compound	space group	functional	unit-cell volume (Z = 4) [Å³]
MgSiSb2	I-42d	HSEsol	470.4